melt-quenched amorphous Sn33.33O66.67 (at.%), Ti replacing Sn, ⟨…⟩ over sites / DFT-r2SCAN (remark: the same calculation in HSE06 failed its lab check; a learned potential made the glass) / (+1/0) charge transition level above the VBM 0.19 eV
CdGa4Sb4Se (R3m), Ga vacancy, site 3a at 0 0 0.4 / r2SCAN+rVV10 with HSE06 band edges (remark: further charges may be stable) / number of unpaired electrons (q = -2) 1 / number of unpaired electrons (q = -3) 0.00